At the r²SCAN level, DyNi₂B₂C (dysprosium nickel borocarbide) (I4/mmm, no. 139) shows an orbital-resolved DOS at E_F for Dy 5d (eV⁻¹ per Dy atom) of 0.55, an orbital-resolved DOS at E_F for Ni 3d (eV⁻¹ per Ni atom) of 0.81, an orbital-resolved DOS at E_F for B 2p (eV⁻¹ per B atom) of 0.25 and an orbital-resolved DOS at E_F for C 2p (eV⁻¹ per C atom) of 0.097.
At the r²SCAN level, Eu3Pt2 (R-3) shows an orbital-resolved DOS at E_F for Eu 5d (eV⁻¹ per Eu atom) of 0.29, an orbital-resolved DOS at E_F for Eu 4f (eV⁻¹ per Eu atom) of 0.64 and an orbital-resolved DOS at E_F for Pt 5d (eV⁻¹ per Pt atom) of 0.11.
At the r²SCAN level, Ag3 Ba2 Sn1 Zn4 (P4̄m2, no. 115) shows an orbital-resolved DOS at E_F for Ba 5d (eV⁻¹ per Ba atom) of 0.91, an orbital-resolved DOS at E_F for Ag 4d (eV⁻¹ per Ag atom) of 0.033, an orbital-resolved DOS at E_F for Zn 3d (eV⁻¹ per Zn atom) of 0.006, an orbital-resolved DOS at E_F for Sn 5s (eV⁻¹ per Sn atom) of 0.039 and an orbital-resolved DOS at E_F for Sn 5p (eV⁻¹ per Sn atom) of 0.39.
At the r²SCAN level, Cu1 Zn6 Zr2 (P3̄m1, no. 164) shows an orbital-resolved DOS at E_F for Zr 4d (eV⁻¹ per Zr atom) of 1.20, an orbital-resolved DOS at E_F for Cu 3d (eV⁻¹ per Cu atom) of 0.15 and an orbital-resolved DOS at E_F for Zn 3d (eV⁻¹ per Zn atom) of 0.012.
At the r²SCAN level, W2FePt (I4/mmm) shows an orbital-resolved DOS at E_F for W 5d (eV⁻¹ per W atom) of 0.50, an orbital-resolved DOS at E_F for Fe 3d (eV⁻¹ per Fe atom) of 0.38 and an orbital-resolved DOS at E_F for Pt 5d (eV⁻¹ per Pt atom) of 0.20.
At the r²SCAN level, Ca1 Se8 Ta4 (R3̄m, no. 166) shows an orbital-resolved DOS at E_F for Ca 3d (eV⁻¹ per Ca atom) of 0.093, an orbital-resolved DOS at E_F for Ta 5d (eV⁻¹ per Ta atom) of 1.28 and an orbital-resolved DOS at E_F for Se 4p (eV⁻¹ per Se atom) of 0.16.
According to r²SCAN, C8 Cl5 Pr8 (P2₁/c, no. 14) has an orbital-resolved DOS at E_F for Pr 5d (eV⁻¹ per Pr atom) of 0.42, an orbital-resolved DOS at E_F for C 2p (eV⁻¹ per C atom) of 0.19 and an orbital-resolved DOS at E_F for Cl 3p (eV⁻¹ per Cl atom) of 0.023.
According to r²SCAN, S1 Si3 Zr5 (P6₃/mcm, no. 193) has an orbital-resolved DOS at E_F for Zr 4d (eV⁻¹ per Zr atom) of 0.52, an orbital-resolved DOS at E_F for Si 3p (eV⁻¹ per Si atom) of 0.072 and an orbital-resolved DOS at E_F for S 3p (eV⁻¹ per S atom) of 0.046.